Mg$_2$ScPN$_4$ (#31) by r2SCAN → strongest infrared line 827 cm-1, strongest infrared line's intensity 1660 km/mol, total infrared intensity 9149 km/mol, highest polar longitudinal frequency 978 cm-1
Li3NbO4 (P2/c) by r2SCAN → strongest infrared line 228 cm-1, strongest infrared line's intensity 1242 km/mol, total infrared intensity 6833 km/mol, highest polar longitudinal frequency 830 cm-1
M-erbium tantalate by r2SCAN → strongest infrared line 549 cm-1, strongest infrared line's intensity 1255 km/mol, total infrared intensity 5765 km/mol, highest polar longitudinal frequency 835 cm-1
Hf7ZrO16 (P1) by r2SCAN → strongest infrared line 393 cm-1, strongest infrared line's intensity 4262 km/mol, total infrared intensity 25498 km/mol, highest polar longitudinal frequency 789 cm-1
K$_2$P$_3$ (#70) by r2SCAN+rVV10 and r2SCAN → strongest infrared line 172 cm-1, strongest infrared line's intensity 118 km/mol, total infrared intensity 507 km/mol, highest polar longitudinal frequency 517 cm-1
half-Heusler TaCoSn by r2SCAN → strongest infrared line 261 cm-1, strongest infrared line's intensity 1830 km/mol, total infrared intensity 1976 km/mol, highest polar longitudinal frequency 316 cm-1
hexagonal gadolinium indate by PBEsol → strongest infrared line 268 cm-1, strongest infrared line's intensity 1717 km/mol, total infrared intensity 3539 km/mol, highest polar longitudinal frequency 614 cm-1
C$_5$H$_4$O$_4$ (#63) by r2SCAN+rVV10 and r2SCAN → strongest infrared line 1811 cm-1, strongest infrared line's intensity 1333 km/mol, total infrared intensity 2736 km/mol, highest polar longitudinal frequency 3243 cm-1